First-principles data

According to r²SCAN+rVV10, ErS₈Sm₃Tl₄ in R-3m has a cell volume V (hexagonal axes) of 1268 Å³ and a number of atoms in the cell of 48. At the r2SCAN level, AlCuTiZn in Pmmm shows a cell volume V of 56.92 Å³ and a number of formula units Z of 1. According to r²SCAN+rVV10, Se₃YYb in Cmcm has a cell volume V of 502.6 Å³, a number of atoms in the cell of 20 and a volume per atom of 25.13 Å³. At the BEEF-vdW level, BrCl₅Cs₂KMo in I4mm shows a cell volume V (Z = 2) of 698.2 Å³. According to r²SCAN+rVV10, C₆H₆BrFeNO₃S₂ in P2₁/c has a cell volume V (80 atoms) of 1062 Å³. At the PET-OMat-S (machine-learned potential) level, NaSbTe₂ in R3m shows a cell volume V (hexagonal axes, Z = 3) of 395.0 Å³. According to HSE06+D3, P₂S₆Sn₂ in R-3 has a cell volume V (hexagonal axes) of 687.9 Å³ and a number of formula units Z of 3. According to HSEsol, AuBrCl₂Rb in I4/mmm has a cell volume V of 608.4 Å³, a number of atoms in the cell of 20 and a volume per atom of 30.42 Å³. At the PET-MAD-S 1.6 (machine-learned potential) level, Cd₃Mg₅ in Pmm2 shows a cell volume V of 171.5 Å³, a number of formula units Z of 1 and a volume per atom of 21.43 Å³. According to PBEsol, Sc4NbCo5 in P4/mmm has a cell volume V of 145.5 Å³ and a number of atoms in the cell of 10. According to HSE06, GaB3N4 in P-43m has a cell volume V (Z = 1) of 56.72 Å³. According to optB86b-vdW, Br₅Ge₃TeTl in P3m1 has a cell volume V of 302.0 Å³, a number of formula units Z of 1 and a volume per atom of 30.20 Å³. According to r2SCAN, AgAuCd₂ in Fm-3m has a cell volume V (16 atoms) of 299.3 Å³. At the HSE06+D3 level, geikielite (MgTiO3) in R-3 shows a cell volume V (hexagonal axes, 30 atoms) of 297.3 Å³ and a volume per atom of 9.910 Å³. At the r2SCAN level, RhRu in P-3m1 shows a cell volume V of 54.50 Å³ and a number of formula units Z of 2. According to MACE-MPA-0 (machine-learned potential), Cu₂NiRu₅ in R-3m has a cell volume V (hexagonal axes, Z = 3) of 314.8 Å³ and a volume per atom of 13.12 Å³. At the r²SCAN+SOC level, Sc6C in P-31m shows a cell volume V (Z = 1) of 156.4 Å³ and a volume per atom of 22.35 Å³. At the PBEsol level, BaSrMgGa2As4 in Cm shows a cell volume V of 437.3 Å³ and a number of formula units Z of 2. According to r2SCAN, CaCu₂O₄Sr in Amm2 has a cell volume V of 214.2 Å³, a number of formula units Z of 2 and a volume per atom of 13.39 Å³. According to PBE, MgHgF4 in Cmmm has a cell volume V of 172.6 Å³, a number of formula units Z of 2 and a volume per atom of 14.38 Å³. At the HSE12 level, Al₃NiRu₂ in P4/mmm shows a cell volume V of 76.20 Å³, a number of atoms in the cell of 6 and a volume per atom of 12.70 Å³. According to LDA, AuSbSn₂Te₅ in P3m1 has a cell volume V of 252.0 Å³, a number of formula units Z of 1 and a volume per atom of 28.00 Å³. According to PBE, CuPt-ordered In2PAs in R3m has a cell volume V (hexagonal axes, 12 atoms) of 335.9 Å³. At the r²SCAN+rVV10 level, AsK₄Na₂Sb in P-6m2 shows a cell volume V (8 atoms) of 274.1 Å³. According to PET-OMat-S (machine-learned potential), Fe4PtNi in P6/mmm has a cell volume V (Z = 1) of 67.75 Å³. At the PBEsol level, CsKMgTe₂ in P-4m2 shows a cell volume V (5 atoms) of 203.9 Å³. At the PBEsol level, HgInMgY in F-43m shows a cell volume V (Z = 4) of 367.4 Å³. According to PBE+U, CaGd2HgO5 in I4/mcm has a cell volume V (Z = 4) of 542.5 Å³. According to PBEsol, Co₃Ga₄Ir in Pmmm has a cell volume V of 97.05 Å³ and a number of atoms in the cell of 8. According to MS0, NbRuRhGa in F-43m has a cell volume V of 234.5 Å³ and a number of formula units Z of 4. According to r2SCAN, PdSe₄V in P-3m1 has a cell volume V of 128.6 Å³ and a number of formula units Z of 1. At the r2SCAN level, FeNi₃Pt₄ in I4/mmm shows a cell volume V (16 atoms) of 213.0 Å³.